DFT results

* IrLa6S5 in No. 12: r²SCAN+rVV10 number of electrons in occupied 5d states per La atom 2.0, number of electrons in occupied 4f states per La atom 0.2, occupied La 4f band center relative to the Fermi level -2.58 eV, number of electrons in occupied 5d states per Ir atom 8.0, occupied Ir 5d band center relative to the Fermi level -2.61 eV, number of electrons in occupied 3p states per S atom 4.5
* CuNiZn2 in No. 123: DFT (r2SCAN) number of electrons in occupied 3d states per Ni atom 9.1, occupied Ni 3d band center relative to the Fermi level -1.78 eV, number of electrons in occupied 3d states per Cu atom 9.8, occupied Cu 3d band center relative to the Fermi level -3.49 eV, number of electrons in occupied 3d states per Zn atom 10, occupied Zn 3d band center relative to the Fermi level -7.69 eV